DFT results

monoclinic ZnGaAlS2O2 (C2) (-1% biaxial strain parallel to (001)) was studied in HSE06, where its longest Al–neighbour distance in the first coordination sphere equals 1.771 Å and its perpendicular strain ε_⊥ along the (001) normal equals 0.643 %.